Calculations on BSe (Fmm2) with HSE06 (remark: doubtful: it includes the strain energy of another functional's geometry) yield a relative energy vs. the R3m polymorph of -0.25 meV atom⁻¹.